Simulation summary

| compound | symmetry | method | bulk modulus K [GPa] |
|---|---|---|---|
| D022-TiGa3 | - | r2SCAN meta-GGA | 113 |
| Ba2PdCuAl4 | Amm2 | r2SCAN meta-GGA | 52 |
| Ba2F5 | Ibam | GGA-PBEsol | 62 |
| CsLaS2 | P63/mmc | MACE-MPA-0 (machine-learned potential) | 36 |